formula & space group & system & method & remark & thermoelectric power (TEP) at 900 K with doping of 1e+18 per cubic centimetre [μV K⁻¹] & thermoelectric power (TEP) at 900 K with doping of 1e+19 per cubic centimetre [μV K⁻¹] & thermoelectric power (TEP) at 900 K with doping of 1e+20 per cubic centimetre [μV K⁻¹] & thermoelectric power (TEP) at 900 K with doping of 1e+21 per cubic centimetre [μV K⁻¹] \\
\hline
Hg3CdTe4 & Pmn21 & holes & r2SCAN+SOC & The undoped crystal's own electrons and holes change the coefficient by 10 μV/K or more up to 10¹⁹ per cm³ at 300 K, up to 10¹⁹ at 600 K and up to 10²⁰ at 900 K, and the second set's often at heavier doping and lower temperature too. Those values, of which some even have their sign reversed, hang on the gap, and on giving electrons and holes the same relaxation time. r2SCAN can close a real gap & -66 & -16 & 176 & 72 \\